Computed values

CsCo3O6 (C2/m, No. 12) by r²SCAN+U → shear modulus 31 GPa, Young's modulus 80 GPa
Ba2Zn3In4Al (P-4m2, No. 115) by DFT (r2SCAN) → shear modulus 23.3 GPa, Young's modulus 60.2 GPa, Poisson ratio 0.29, density 6.19 g/cm³, hydrostatic bulk modulus 47.8 GPa
Hf3Ti3Ru8Sn2 (Pm-3m, No. 221) by r²SCAN+rVV10 → shear modulus 117 GPa, Young's modulus 300 GPa
YSiF7 (P2_1/c, No. 14) by DFT (r2SCAN) → shear modulus 46.4 GPa, Young's modulus 114 GPa, Poisson ratio 0.23, density 3.79 g/cm³, hydrostatic bulk modulus 69.0 GPa, universal anisotropy index 1.4
NH4Br phase IV by r²SCAN+rVV10 → shear modulus 13.3 GPa, Young's modulus 33.8 GPa, Poisson ratio 0.27, density 2.57 g/cm³, hydrostatic bulk modulus 24.2 GPa, universal anisotropy index 0.01 [observed: NH4Br (cubic, Pm-3m): bulk modulus 16.2 GPa (single crystal, 250 K); NH4Br (solid, Pm-3m): density 2.46 g/cm³]
La3Ni2Cu9 (Immm) by DFT (r2SCAN) → shear modulus 31.5 GPa, Young's modulus 84.8 GPa, Poisson ratio 0.35, density 7.96 g/cm³, hydrostatic bulk modulus 90.6 GPa, universal anisotropy index 0.20
HfTaNi6 (P-6m2, No. 187) by DFT (r2SCAN) → shear modulus 93.6 GPa, Young's modulus 246 GPa, Poisson ratio 0.32, density 12 g/cm³, hydrostatic bulk modulus 223 GPa, universal anisotropy index 0.35